Compound & Symmetry & Functional & Bulk modulus B [GPa] \\
\hline
CsNaLiP & No. 160 & DFT (PBEsol) & 15 \\
KSrBi2O6 & No. 121 & DFT (r2SCAN) & 118 \\
DyTcB2 & No. 62 & DFT (r2SCAN) & 196 \\
Y2Ru2Ge & No. 15 & DFT (r2SCAN) & 116 \\
Ag2HgGeTe4 & I-4 & r2SCAN+rVV10 & 46 \\
TaW6Al & No. 166 & DFT (r2SCAN) & 273 \\
Ba2Mn2TiSi2O9(PO4) & P-1 & r2SCAN+U & 83 \\
La4IrAsS2 & No. 10 & r2SCAN+rVV10 & 74 \\
Sr4BiNTe & Cmcm & r2SCAN+rVV10 & 42 \\
Mo(SO4)2 & No. 2 & r2SCAN+U+rVV10 & 25 \\
W2AlB2 & No. 65 & DFT (PBEsol) & 270 \\
Zr2InAl2 & No. 127 & DFT (r2SCAN) & 106 \\